Simulation summary

PET-MAD, harmonic, at constant volume, on a structure that the potential relaxed and DFT didn't predicts that CuGa<sub>3</sub>O<sub>5</sub> (P2<sub>1</sub>/m, no. 11) has a MLIP harmonic C<sub>V</sub>(298 K) of 169.2 J/(mol K).